DFT results

1. Y2CBi (R-3m): r2SCAN formation energy from the elements -0.7 eV atom⁻¹